First-principles data

InPd8Se2 (Cm) / r²SCAN / Pd 4d partial density of states at the Fermi level per eV per Pd atom 0.36 / In 5s partial density of states at the Fermi level per eV per In atom 0.084 / In 5p partial density of states at the Fermi level per eV per In atom 0.25 / Se 4p partial density of states at the Fermi level per eV per Se atom 0.50
Al4GaPd3Sr2 (P-4m2) / r²SCAN / Sr 4d partial density of states at the Fermi level per eV per Sr atom 0.66 / Pd 4d partial density of states at the Fermi level per eV per Pd atom 0.24 / Ga 4s partial density of states at the Fermi level per eV per Ga atom 0.037 / Ga 4p partial density of states at the Fermi level per eV per Ga atom 0.37 / Al 3p partial density of states at the Fermi level per eV per Al atom 0.66
RhFeCo2Se6 (R3) / r²SCAN / Co 3d partial density of states at the Fermi level per eV per Co atom 0.35 / Fe 3d partial density of states at the Fermi level per eV per Fe atom 0.36 / Rh 4d partial density of states at the Fermi level per eV per Rh atom 0.15 / Se 4p partial density of states at the Fermi level per eV per Se atom 0.19
Al3CuLa2 (Fmmm) / r²SCAN / La 5d partial density of states at the Fermi level per eV per La atom 1.34 / La 4f partial density of states at the Fermi level per eV per La atom 0.075 / Cu 3d partial density of states at the Fermi level per eV per Cu atom 0.16 / Al 3p partial density of states at the Fermi level per eV per Al atom 0.54
Mg2TiNbN4 (P2/m) / r²SCAN / Ti 3d partial density of states at the Fermi level per eV per Ti atom 0.63 / Nb 4d partial density of states at the Fermi level per eV per Nb atom 0.77 / N 2p partial density of states at the Fermi level per eV per N atom 0.12
Pd2Cu2Sb (R-3m) / r²SCAN / Pd 4d partial density of states at the Fermi level per eV per Pd atom 0.26 / Cu 3d partial density of states at the Fermi level per eV per Cu atom 0.11 / Sb 5s partial density of states at the Fermi level per eV per Sb atom 0.055 / Sb 5p partial density of states at the Fermi level per eV per Sb atom 0.52
Pd2LaCa (P4/mmm) / r²SCAN / Ca 3d partial density of states at the Fermi level per eV per Ca atom 0.31 / La 5d partial density of states at the Fermi level per eV per La atom 0.62 / La 4f partial density of states at the Fermi level per eV per La atom 0.067 / Pd 4d partial density of states at the Fermi level per eV per Pd atom 0.11
SnAu3Pd4 (I4/mmm) / r²SCAN / Pd 4d partial density of states at the Fermi level per eV per Pd atom 0.29 / Au 5d partial density of states at the Fermi level per eV per Au atom 0.13 / Sn 5s partial density of states at the Fermi level per eV per Sn atom 0.055 / Sn 5p partial density of states at the Fermi level per eV per Sn atom 0.53
Al2In3La3 (Cmcm) / r²SCAN / La 5d partial density of states at the Fermi level per eV per La atom 0.52 / La 4f partial density of states at the Fermi level per eV per La atom 0.044 / In 5s partial density of states at the Fermi level per eV per In atom 0.022 / In 5p partial density of states at the Fermi level per eV per In atom 0.16 / Al 3p partial density of states at the Fermi level per eV per Al atom 0.12
Nb5Ga2Sb (I4/mcm) / r²SCAN / Nb 4d partial density of states at the Fermi level per eV per Nb atom 0.31 / Ga 4s partial density of states at the Fermi level per eV per Ga atom 0.001 / Ga 4p partial density of states at the Fermi level per eV per Ga atom 0.035 / Sb 5s partial density of states at the Fermi level per eV per Sb atom 0.002 / Sb 5p partial density of states at the Fermi level per eV per Sb atom 0.022
AgCu4Dy (F-43m) / r²SCAN / Dy 5d partial density of states at the Fermi level per eV per Dy atom 1.08 / Cu 3d partial density of states at the Fermi level per eV per Cu atom 0.18 / Ag 4d partial density of states at the Fermi level per eV per Ag atom 0.026
Co2FeSc (R-3m) / r²SCAN / Sc 3d partial density of states at the Fermi level per eV per Sc atom 0.40 / Fe 3d partial density of states at the Fermi level per eV per Fe atom 0.37 / Co 3d partial density of states at the Fermi level per eV per Co atom 0.73
LaPt3Ge (P4mm) / r²SCAN / La 5d partial density of states at the Fermi level per eV per La atom 0.76 / La 4f partial density of states at the Fermi level per eV per La atom 0.11 / Pt 5d partial density of states at the Fermi level per eV per Pt atom 0.33 / Ge 4s partial density of states at the Fermi level per eV per Ge atom 0.076 / Ge 4p partial density of states at the Fermi level per eV per Ge atom 0.46
Zn3HfMg (Cmcm) / r²SCAN / Hf 5d partial density of states at the Fermi level per eV per Hf atom 1.22 / Zn 3d partial density of states at the Fermi level per eV per Zn atom 0.014
Co4Gd2Ba2O11 (P2/m) / r2SCAN+U / Ba 5d partial density of states at the Fermi level per eV per Ba atom 0.003 / Gd 5d partial density of states at the Fermi level per eV per Gd atom 0.008 / Gd 4f partial density of states at the Fermi level per eV per Gd atom 0.002 / Co 3d partial density of states at the Fermi level per eV per Co atom 0.17 / O 2p partial density of states at the Fermi level per eV per O atom 0.11
Ga4MgCa5 (P4/mmm) / r²SCAN / Ca 3d partial density of states at the Fermi level per eV per Ca atom 0.37 / Ga 4s partial density of states at the Fermi level per eV per Ga atom 0.040 / Ga 4p partial density of states at the Fermi level per eV per Ga atom 0.51